Simulation summary

Na3Mn3USe8 (space group R-3m, no. 166) by r²SCAN → states at Fermi level with spin-orbit coupling 0.37 per eV per atom
Ca3Au2Zn2As4 (space group P-3m1, no. 164) by r²SCAN → states at Fermi level with spin-orbit coupling 0.04 per eV per atom
BiCu2Br6 (space group C2/m, no. 12) by r2SCAN+rVV10 → states at Fermi level with spin-orbit coupling 0.46 per eV per atom
Mg8Ir2Bi (space group Cm, no. 8) by r²SCAN → states at Fermi level with spin-orbit coupling 0.33 per eV per atom
Sc5Si2Te2 (space group Cmce, no. 64) by r²SCAN → states at Fermi level with spin-orbit coupling 0.60 per eV per atom
Pt2Cu5Au2 (space group C2/m, no. 12) by r²SCAN → states at Fermi level with spin-orbit coupling 0.29 per eV per atom
Zr6VBi2 (space group P-62m, no. 189) by r²SCAN → states at Fermi level with spin-orbit coupling 0.71 per eV per atom
Sc3Pd2AuIn3 (space group P-62m) by r²SCAN → states at Fermi level with spin-orbit coupling 0.40 per eV per atom
Y2Rh2Sn3 (space group C2/m, no. 12) by r²SCAN → states at Fermi level with spin-orbit coupling 0.57 per eV per atom
Cu5Au6Zn (space group Immm, no. 71) by r²SCAN → states at Fermi level with spin-orbit coupling 0.29 per eV per atom
MgPt5 (space group Cmmm, no. 65) by r²SCAN → states at Fermi level with spin-orbit coupling 0.77 per eV per atom, cohesive energy with spin-orbit coupling 4.99 eV/atom
SrIrSn (space group C2/m, no. 12) by r²SCAN → states at Fermi level with spin-orbit coupling 0.40 per eV per atom
HfRu3Al2 (space group P4/mmm) by r²SCAN → states at Fermi level with spin-orbit coupling 0.67 per eV per atom, cohesive energy with spin-orbit coupling 6.00 eV/atom
Ta3Nb2Au2 (space group P-1, no. 2) by r²SCAN → states at Fermi level with spin-orbit coupling 0.76 per eV per atom
Hf3TaN (space group Pmn21, no. 31) by r²SCAN → states at Fermi level with spin-orbit coupling 0.59 per eV per atom, cohesive energy with spin-orbit coupling 6.83 eV/atom
Ta2Pd3 (space group I4/mmm, no. 139) by r²SCAN → states at Fermi level with spin-orbit coupling 0.60 per eV per atom
Ba2Au4AlGe3 (space group P-4m2, no. 115) by r²SCAN → states at Fermi level with spin-orbit coupling 0.41 per eV per atom
Ti2SnS (space group R3m, no. 160) by r²SCAN → states at Fermi level with spin-orbit coupling 0.58 per eV per atom
La3GeBi (space group Cmcm, no. 63) by r2SCAN+rVV10 → states at Fermi level with spin-orbit coupling 0.66 per eV per atom
BaLaAu2 (space group P21/m, no. 11) by r²SCAN → states at Fermi level with spin-orbit coupling 0.80 per eV per atom
MnNi4Sb (space group C2/m, no. 12) by r²SCAN → states at Fermi level with spin-orbit coupling 0.50 per eV per atom
Y2Ir4CuGa3 (space group P-4m2, no. 115) by r²SCAN → states at Fermi level with spin-orbit coupling 0.39 per eV per atom
CuAuZnAl (space group F-43m) by r²SCAN → states at Fermi level with spin-orbit coupling 0.18 per eV per atom
Tl2PtS2 (space group Pbam, no. 55) by r²SCAN → states at Fermi level with spin-orbit coupling 0.016 per eV per atom